compound & symmetry & theory & magnetic moment [μB per formula unit] \\
\hline
orthorhombic scandium aluminum niobium telluride (ScAlNb₂Te₆) & #31 & r2SCAN+rVV10 & 0.00 \\
tetragonal lithium lanthanum molybdenum oxide (LiLaMo₂O₈) & #82 & r²SCAN & 0.00 \\